Computed values

r2SCAN meta-GGA run on BaSr2Y6O12 (barium strontium yttrium oxide) (P-6, hexagonal), at a temperature of 300 K finished: phonon frequency at which cumulative κ_lat reaches 50% of the total = 68 cm^-1, phonon frequency at which cumulative κ_lat reaches 90% of the total = 207 cm^-1
TASK run on CaMgC3 (Pmn21) finished: electron band mass = 0.58 m_0
r2SCAN meta-GGA run on Mn6Ga2C (manganese gallium carbide) (P4/mmm, tetragonal) finished: optical reflectivity R at 450 nm = 45 %, optical reflectivity R at 550 nm = 50 %, optical reflectivity R at 633 nm = 48 %, optical reflectivity R at 650 nm = 48 %
r2SCAN meta-GGA run on inverse spinel Fe2MgO4 (Imma, orthorhombic) (remark: in the model cell's axes, which needn't be the real crystal's) finished: single-crystal elastic constant C11 = 304 GPa, single-crystal elastic constant C13 = 135 GPa, single-crystal elastic constant C33 = 272 GPa, single-crystal elastic constant C44 = 99.3 GPa, single-crystal elastic constant C66 = 63.7 GPa
r2SCAN meta-GGA run on Zr3NiSb7 (Pnma) finished: formation enthalpy = -0.56 eV atom⁻¹
r2SCAN with HSE06 band edges run on Y3O4Br (Cmcm, orthorhombic), point defect Va_O, 4c (0, 0.57, 0.25) finished: zero-phonon line energy E_ZPL for capture of a hole by the defect with charge +1 = 2.89 eV, average phonon energy for hole capture in charge state +1 = 36 meV
BEEF-vdW run on Hf3Si (hafnium silicide) (Pm-3n, cubic), point defect Ta_Hf, site fraction 1/24 finished: DOS within ~0.4 eV of E_F = 1.081 states/eV per atom
r2SCAN meta-GGA run on AlCr5Se8 (aluminum chromium selenide) (F-43m, cubic) (remark: without LO-TO splitting) finished: highest-frequency Γ mode without LO–TO splitting = 322 cm^-1
r2SCAN+rVV10 with HSE06 band edges run on rhombohedral sodium nitrate (10-14)/rhombohedral calcium carbonate (10-14) heterointerface finished: hole barrier from NaNO3 into CaCO3 = -0.776 eV, electron barrier from CaCO3 into NaNO3 = -2.78 eV
r2SCAN meta-GGA run on intermetallic Pu5Os3 (I4/mcm, tetragonal), recoil-free γ-ray resonance absorption by osmium-189 finished: average isomer shift relative to a ¹⁸⁹Ir source = -2.26 mm/s
r2SCAN meta-GGA run on intermetallic VPd2Cd (Cmmm, orthorhombic) finished: DOS within ~0.4 eV of E_F = 0.737 states/eV per atom, largest normal-mode wavenumber at the simulation cell's Brillouin-zone center = 271.1 cm^-1
DFT (PBEsol) run on intermetallic Fe5Co3Pt8 (Pm, monoclinic), neutral point defect Va_Pt (site 6 of 8), 32-atom supercell finished: DOS within ~0.4 eV of E_F = 0.912 states/eV per atom, spin polarization P close to the Fermi level = -45.90 %, net magnetic moment of the simulation cell (spin only) = 45.89 μB, maximum spin magnetic moment on a single atom = 3.027 μB